First-principles data

HSE predicts that copper replacing zirconium in m-ZrO2 (remark: further charges may be stable) has a (2+/+) defect level above the top of the valence band of 0.71 eV, a (2+/+) defect level below the bottom of the conduction band of 4.55 eV, a (+/0) defect level above the top of the valence band of 1.08 eV, a (+/0) defect level below the bottom of the conduction band of 4.17 eV and a (0/-) defect level above the top of the valence band of 1.14 eV. DD-RSH-CAM predicts that a tellurium vacancy in HgGa4Sb4Te (space group R3m) (remark: further charges may be stable) has a (2+/0) defect level above the top of the valence band of 0.04 eV, a (2+/0) defect level below the bottom of the conduction band of 0.65 eV, a (0/-) defect level above the top of the valence band of 0.55 eV, a (0/-) defect level below the bottom of the conduction band of 0.14 eV, a (-/2-) defect level above the top of the valence band of 0.57 eV and a (-/2-) defect level below the bottom of the conduction band of 0.12 eV.